Calculated properties

We ran r2SCAN on HfNiB4 in Pbam and found that its ε2^inter(3 eV) is 10 and its ε2^inter(5 eV) is 10. When NH₄NiGa₂(PO₄)₃·2H₂O in C2/c is calculated with r2SCAN+U, the electron occupation of the 2p subshell per oxygen atom is 5.0 and the DOS-weighted average of E − E_VBM over occupied O 2p states is -3.09 eV. When GaTiI₄ in C2/m is calculated with r2SCAN+U+rVV10, the electron effective mass m* (in-plane) is 2.8 m0, the me* (DOS) is 6.5 m0, the CB effective density of states at room temperature is 4.2e+20 cm⁻³, the spacing of the two lowest conduction bands in the spin channel of the CBM is 0.11 eV, the hole effective mass is 0.37 m0 and the in-plane hole effective mass m*h,∥ is 0.28 m0. When AgScO₂(0001) on AlInP₂(100) [zincblende (110)], fit 3 is calculated with r2SCAN+rVV10, the W_sep is 1.51 J/m2, the d_min (film–substrate) is 2.14 Å and the interfacial dipole energy is -1.86 eV. When Na2In2B2P4O16(OH)2 in P21/c is calculated with r2SCAN, the magnitude of the In quadrupole coupling constant is 21.4 MHz, the frequency of the uppermost In NQR line is 3.26 MHz, the principal EFG component Vzz at the H site is 4.07 ×10²¹ V/m², the asymmetry parameter η of the H EFG tensor is 0.12, the magnitude of the H quadrupole coupling constant is 0.281 MHz and the frequency of the uppermost H NQR line is 0.219 MHz. When alpha-nickel(II) sulfide in P6₃/mmc is calculated with PBEsol, the ΔHf is -0.39 eV per atom. Experiment gives it a formation enthalpy of -92.8 kJ/mol (NiAs type, 298 K). When orthorhombic distrontium silicide in Pnma (type: fluorite) is calculated with the RPA on a second structure type (on r2SCAN's orbitals), the relative energy of the fluorite phase in the random-phase approximation is 14 meV atom⁻¹. When MgGa₂S₂Se₂ in P1 is calculated with LC-ωPBE, the lowest zone-center optical phonon frequency (negative if imaginary) is 96.70 cm^-1. We ran r2SCAN on Sc₈C₃P₂ in C2/m and found that its bare plasma frequency ωpl is 1.73 eV, its vF,rms is 1.94 ×10⁵ m/s, its bulk resistivity × electron mean free path is 34.5 ×10⁻¹⁶ Ω m², its minimum plasma frequency is 1.24 eV, its highest plasma frequency ωp in any direction is 1.97 eV and its product of bulk resistivity and mean free path (ρ0λ) along the optimal axis is 26.7 ×10⁻¹⁶ Ω m². We ran r2SCAN + spin-orbit coupling on Ba₃SnS₄ in Pm3̄m and found that its VB spin splitting is 0.00 meV, its VB spin-splitting coefficient α is 0.00 eV Å, its conduction-band split-off energy is 0.45 eV, its magnitude of the conduction-band spin splitting is 0.00 meV and its linear spin-splitting coefficient of the conduction band is 0.00 eV Å. When TbNiGa₄ in Cmcm is calculated with r2SCAN, the ε2^inter(0.5 eV) is 76, the ε2^inter(0.75 eV) is 54, the ε2^inter(1 eV) is 38, the ε2^inter(1.25 eV) is 35, the ε2^inter(1.5 eV) is 32 and the ε2^inter(2 eV) is 27. When BaPtBi in Imma is calculated with r2SCAN+rVV10, the 5d-projected local density of states at the Fermi level per eV per barium atom is 0.23, the 5d-projected local density of states at the Fermi level per eV per platinum atom is 0.24, the 6s-projected local density of states at the Fermi level per eV per bismuth atom is 0.024 and the 6p-projected local density of states at the Fermi level per eV per bismuth atom is 0.65.